Calculated properties

compound & space group & theory & nearest neighbours (In–Cl) [Å] & nearest neighbours (Sn–Cl) [Å] \\
\hline
In$_{6}$SnCl$_{8}$ & R$\bar{3}$ & r2SCAN+rVV10 & 2.80 & 2.80 \\